Within Boltzmann equation in PET-OMat, on a structure that the potential relaxed and DFT didn't, nickel aluminate (No. 74) (temperature: 300) is found to have a wave-like tunneling fraction of κ$_{L}$ at room temperature from the Boltzmann transport equation with a machine learning potential of 1.51 %, a relative weight of the four-phonon channel in the scattering of phonons that carry heat, from MLIP-based Boltzmann transport at room temperature of 2.5 %, a MFP below which phonons contribute 50% of κ$_{lat}$ at room temperature (ML potential, BTE) of 125.7 nm, a 300 K lattice thermal conductivity (LTC) along a from the Peierls–Boltzmann equation using a machine-learned potential of 32.59 W/m·K, a κ$_{L}$ along b at room temperature (BTE, MLIP) of 31.66 W/m·K and a lattice contribution to the c-axis thermal conductivity at room temperature from Boltzmann transport theory with a machine learning potential (MLP) of 32.97 W/m·K.

Cs3RbTe2 (P-4m2) was studied in DFT (PBEsol), where its bulk modulus B equals 12 GPa.

Tl$_{3}$Sc$_{2}$PuS$_{6}$ (No. 12) was studied in DFT (r2SCAN), where its heat of formation equals -1.57 eV per atom.

Within r2SCAN+U+rVV10, Cs$_{3}$NaV$_{2}$Cl$_{9}$ (No. 12) is found to have a calculated minimum direct band gap of 0.17 eV.

Within r2SCAN + SOC, V$_{6}$Mn$_{5}$Ni (No. 71) is found to have a μ₀M_spin of 0.08 T.

Within DFT (r2SCAN), DyRu₂Ge₂ (I4/mmm) is found to have an average phonon frequency of the Dy atoms of 79 1/cm, an average phonon frequency of the Ru atoms of 186 1/cm and an average phonon frequency of the Ge atoms of 210 1/cm.

LaMg$_{3}$Ir$_{2}$ (No. 12) was studied in DFT (r2SCAN), where its shear elastic modulus equals 27.4 GPa, its Young modulus equals 73.6 GPa, its lateral contraction ratio ν equals 0.34, its mass per unit volume equals 7.95 g/cm3, its hydrostatic bulk modulus equals 76.4 GPa and its universal anisotropy index A^U equals 0.73.

$\mathrm{Cu_{i}}$ in beta-sodium borohydride (No. 137) was studied in r2SCAN with HSE06 band edges (remark: further charges may be stable), where its (2+/3+) thermodynamic transition level above the valence band edge equals 0.74 eV, its (2+/3+) thermodynamic transition level below the conduction band edge equals 6.88 eV, its (1+/2+) thermodynamic transition level above the valence band edge equals 0.94 eV and its (1+/2+) thermodynamic transition level below the conduction band edge equals 6.68 eV.